With r2SCAN+rVV10, we obtain for CsNa$_{2}$F$_{3}$ in Immm a total magnetic moment of 0.00 μB per formula unit.

With r2SCAN+rVV10, we obtain for Na$_{6}$OTe$_{2}$ in P-3m1 a net moment per formula unit of 0.00 μB.

Calculations on Pd$_{16}$B$_{3}$ in C2/c with r2SCAN yield a net moment per formula unit of 0.00 μB.

Calculations on strontium hydride in R-3m with HSEsol yield a total spin moment of 0.00 μB per formula unit.

With r2SCAN+U, we obtain for MnSnO$_{2}$ in Cc a magnetic moment of 0.00 μB per formula unit.

With HSE06, we obtain for CsCrS$_{2}$O$_{8}$ in P-3 a magnetic moment of 3.0 μB per formula unit.

Calculations on KNaCu2TeS in Pmmn with r2SCANh yield a total spin moment of 0.00 μB/formula unit.

Calculations on SrGaTaO$_{5}$ in C2/c with r2SCAN yield a magnetic moment per formula unit of 0.00 μB.

With r2SCAN+rVV10, we obtain for Cs₂MgSiTe₄ in #13 a total magnetic moment of 0.00 μB per formula unit.

Calculations on Y$_{2}$MgFe$_{3}$ in R-3m with r2SCAN yield a total spin moment per formula unit of 0.00 μB.

With r2SCAN, we obtain for strontium yttrium oxide in Pnma a magnetic moment of 0.00 μB per formula unit.

With r2SCAN, we obtain for AgAl$_{3}$O$_{5}$ in P-62m a magnetic moment of 0.00 μB/formula unit.

Calculations on Co$_{2}$IrPt in Cmcm with r2SCAN yield a net moment of 5.39 μB/formula unit.

Calculations on Na$_{2}$InUTe$_{4}$ in P2/m with r2SCAN+rVV10 yield a magnetic moment per formula unit of 0.00 μB.

With r2SCAN, we obtain for Ba$_{3}$Sc$_{2}$Cr$_{2}$As$_{2}$O$_{5}$ in I4/mmm a total magnetic moment of 0.00 μB per formula unit.

With HSE06, we obtain for stannous sulfate in Pnma a net magnetic moment per f.u. of 0.00 μB.

Calculations on C$_{4}$H$_{12}$Br$_{4}$CuN$_{2}$ in C2/c with HSE06+D3 (remark: other calculations of this phase find no net moment) yield a magnetic moment of 1.00 μB/formula unit.

Calculations on SrYNiTe$_{3}$ in C2/m with r2SCAN+rVV10 yield a magnetic moment per formula unit of 0.00 μB.

With r2SCAN, we obtain for Pd$_{6}$Si$_{2}$P in P-62m a net magnetic moment per f.u. of 0.00 μB.

Calculations on K4Np3PuS8 in R-3m with r2SCAN+rVV10 yield a magnetic moment of 17.00 μB per formula unit.

With r2SCAN, we obtain for Sr$_{5}$NiZn$_{4}$ in P-1 a magnetic moment per formula unit of 0.00 μB.

With PBEsol, we obtain for MnRuPt$_{4}$Al$_{2}$ in R-3m (remark: doubtful; another spin order may be lower) a total magnetic moment of 3.54 μB/formula unit.

Calculations on Tl₂PdI₄Br₂ in #14 with r2SCAN+rVV10 yield a magnetic moment of 0.00 μB/formula unit.

With HSE06, we obtain for LaNi6Cr7O18 in R-3 a total magnetic moment of 0.00 μB per formula unit.

With PBEsol, we obtain for CoCu$_{7}$ in Fm-3m (remark: not the ground state) a net magnetic moment of 0.93 μB/formula unit.

Calculations on MoReTe$_{4}$ in P-6m2 with r2SCAN+rVV10 (remark: another spin order may be lower) yield a magnetic moment per formula unit of 0.99 μB.

With r2SCAN+U, we obtain for nickel orthosilicate in Imma (remark: the magnetic order is undecided) a net magnetic moment of 0.00 μB/formula unit.

With PBE, we obtain for TlAgF$_{4}$ in I-4m2 a net moment of 0.00 μB/formula unit.

With rMS-RPBEl, we obtain for Co$_{4}$NiAg in Amm2 (remark: another spin order may be lower) a total spin moment of 7.78 μB/formula unit.

Calculations on FePO in P21/c with AM05+SOC (remark: another spin order may be lower) yield a magnetic moment per formula unit of 1.00 μB.

With r2SCAN, we obtain for SrPd$_{2}$Ga in R-3m a magnetic moment per formula unit of 0.00 μB.

With r2SCAN, we obtain for LaNiGa in Pnma a magnetic moment of 0.00 μB per formula unit.